{"formula": "K2CaSi2O5(CO3)", "sg": "P6322, hexagonal", "case": "temp. 300 K", "xc": "DFT-r2SCAN", "volumetric heat capacity at constant volume [MJ/(m³ K)]": 2.01}
{"formula": "Rh2Ni3 intermetallic", "sg": "R-3m, rhombohedral", "case": "(10-11) surface plane, d_slab = 4.5 Å", "xc": "PBEsol+DMFT", "highest long-lived on-site d-electron moment in the paramagnetic (PM) phase [μB]": 0.631, "maximum short-time (τ = 0) d-shell moment [μB]": 1.295, "mass enhancement m*/m": 2.155}
{"formula": "BiAl2Te4", "sg": "P4/nnc", "xc": "DFT-r2SCAN", "ε(0)": 17.2}
{"formula": "cesium sodium cadmium sulfide CsNaCdS2", "sg": "P3m1, trigonal", "xc": "WC", "formation energy [eV/atom]": -0.94}
{"formula": "bismuth zinc titanium oxide Bi2ZnTiO6", "sg": "Cm, monoclinic", "case": "free holes", "xc": "HSE06 + SOC", "Seebeck coefficient α for a doping density of 1e+18/cm³ at 600 K [μV/K]": 614, "Seebeck coefficient α for a doping density of 1e+19/cm³ at 600 K [μV/K]": 416, "Seebeck coefficient α for a doping density of 1e+20/cm³ at 600 K [μV/K]": 218, "Seebeck coefficient α for a doping density of 1e+21/cm³ at 600 K [μV/K]": 51}
{"formula": "yttrium actinium oxide YAcO3", "sg": "Pnma, orthorhombic", "xc": "PBE0", "calculated electronic band gap [eV]": 6.58}
{"formula": "hafnium nickel arsenide Hf4NiAs", "sg": "I422, tetragonal", "xc": "DFT-r2SCAN", "R at λ = 450 nm [%]": 48, "R at λ = 550 nm [%]": 48, "R at λ = 633 nm [%]": 53, "R at λ = 650 nm [%]": 53}
{"formula": "Hf8Rh3Ag intermetallic", "sg": "P4/mmm, tetragonal", "xc": "DFT-r2SCAN", "perceptual lightness L*": 78, "CIE a*": -4, "CIE b*": 2, "colour coordinate C* (CIELAB)": 4}
{"formula": "zinc manganese sulfide Zn3MnS4", "sg": "P-43m, cubic", "xc": "DFT-r2SCAN", "net magnetic moment μ [μ_B/atom]": 0.00}
{"formula": "YSn2Ge", "sg": "P4/mmm", "xc": "DFT-r2SCAN", "volume [Å³/atom]": 23.9}
{"formula": "ZrTi2Pd intermetallic", "sg": "P4/mmm, tetragonal", "xc": "DFT-r2SCAN", "energy width ΔE of the hyperbolic window [eV]": 0.00, "average interband dielectric loss factor ε″ over the 800–2500 nm band": 54}
{"formula": "Ge2Te3", "sg": "C2/m, monoclinic", "xc": "r²SCAN+D4", "elastic shear modulus [GPa]": 5, "E [GPa]": 13}
{"formula": "Y2WMoGe2C", "sg": "Cm, monoclinic", "case": "+1.5% axial strain in the [001] direction", "xc": "DFT-PBEsol", "E_strained − E_unstrained [meV per atom]": 1.627, "uniaxial stress σ (positive in tension) [GPa]": 2.171}
{"formula": "Ta4AlC3", "sg": "P63/mmc", "lab value": "a = 3.087, c = 23.7 Å (β (413 MAX phase))", "xc": "optB86b-vdW", "unit cell dimension a [Å]": 3.089, "cell length c [Å]": 24.627}
{"formula": "C14H18Cl2CrN2", "sg": "P-1", "xc": "r²SCAN+rVV10", "μ_0M [T]": 0.13}
{"formula": "IrAsO4", "sg": "I41md, tetragonal", "xc": "DFT-r2SCAN", "volume [Å³/atom]": 10.3}
{"formula": "Cd2Sn2AsP3", "sg": "C2, monoclinic", "xc": "HSE06 + SOC", "S (undoped, highest-σ direction, 600 K) [μV/K]": -559, "S (undoped, highest-σ direction, 900 K) [μV/K]": -358, "S (undoped, second-best conducting axis, 600 K) [μV/K]": -576, "S (undoped, second-best conducting axis, 900 K) [μV/K]": -364, "undoped Seebeck coefficient along the third-best conducting direction at 600 K [μV/K]": -590, "undoped Seebeck coefficient along the third-best conducting direction at 900 K [μV/K]": -369}
{"formula": "hexagonal Tm (0001) grown on cubic LiZn (100)", "xc": "r²SCAN+rVV10", "work of interfacial separation [J m-2]": 2.05, "d_min (film–substrate) [Å]": 2.87, "work function of Tm minus that of LiZn [eV]": 0.01}
{"formula": "RbAuSe3", "sg": "C2/c", "xc": "r²SCAN+rVV10", "average QTAIM charge of Rb [e]": 0.83, "average QTAIM charge of Au [e]": -0.06, "average QTAIM charge of Se [e]": -0.25}
{"formula": "Zr6As2N", "sg": "C2/m", "xc": "DFT-r2SCAN", "volume [Å³/atom]": 18.6}
{"formula": "cubic TiN (100) grown on zircon-type HfSiO4 (110)", "xc": "r²SCAN+rVV10", "d_min (film–substrate) [Å]": 2.15, "interface dipole barrier [eV]": -1.07}
{"formula": "strontium lanthanum silicide SrLa2Si2", "sg": "P4/mbm, tetragonal", "xc": "DFT-r2SCAN", "λ at the reflectance dip [nm]": 740, "minimum reflectance of the dip [%]": 47}
{"formula": "LiSiB6", "sg": "Cmce", "case": "(001) surface, ending in LiB2 over B, from the bulk band edges", "xc": "DFT-r2SCAN", "surface ionization potential (IP) [eV]": 5.42}
{"formula": "Pd6Ag5Ga intermetallic", "sg": "Immm, orthorhombic", "xc": "DFT-r2SCAN", "Re ε_r at 633 nm wavelength": -7.9, "Im(ε) at 633 nm": 18}
{"formula": "orthorhombic PdSe2", "xc": "r²SCAN+rVV10", "energy barrier for interlayer sliding [meV Å⁻²]": 8.49, "interlayer slip barrier (harder-to-shear interface if there are two) [meV Å⁻²]": 8.49}
{"formula": "Ba2SrCaSb2O", "sg": "Immm", "xc": "DFT-HSE06", "ion-clamped dielectric constant": 7.48, "refractive index": 2.73, "birefringence magnitude": 0.214, "electronic zero-frequency reflectivity R(0)": 0.216, "electronic polarizability volume [Å³ per formula unit]": 35.8}
{"formula": "yttrium nickel germanide Y2Ni3Ge", "sg": "R-3m, rhombohedral", "xc": "DFT-r2SCAN", "Fermi-level DOS projected onto Y 4d orbitals (per eV per Y atom)": 0.58, "Fermi-level DOS projected onto Ni 3d orbitals (per eV per Ni atom)": 0.43, "Fermi-level DOS projected onto Ge 4s orbitals (per eV per Ge atom)": 0.038, "Fermi-level DOS projected onto Ge 4p orbitals (per eV per Ge atom)": 0.26}
{"formula": "L12 Pt3Al", "case": "under biaxial strain of +1% in the (111) plane", "xc": "optB88-vdW", "volume [Å³/atom]": 15.3}
{"formula": "magnesium fluoride MgF2", "sg": "Pa-3, cubic", "lab value": "bulk modulus = 123 GPa (PdF2 type)", "xc": "DFT-r2SCAN", "pressure coefficient dω/dp of the highest optical phonon [cm-1/GPa]": 5.3, "γ_i of the highest-frequency mode": 1.31, "lowest mode Grüneisen constant from 50 cm-1 upwards": -0.9, "bulk modulus [GPa]": 116}
{"formula": "indium sulfide In2S3", "sg": "Cmc21, orthorhombic", "case": "temp. 600 K", "xc": "r²SCAN+rVV10", "frequency ω at which the normalized cumulative κ_L reaches 50% [1/cm]": 34, "frequency ω at which the normalized cumulative κ_L reaches 90% [1/cm]": 91}
{"formula": "TiMoHfO9", "sg": "P4mm", "case": "on the lattice of TiMoIrO9", "xc": "DFT-PBEsol", "net magnetic moment μ [μ_B/atom]": 0.33}
{"formula": "hafnium boride HfB12", "sg": "Fm-3m, cubic", "xc": "PBEsol + SOC", "high-energy cut-off of the phonon spectrum [meV]": 140}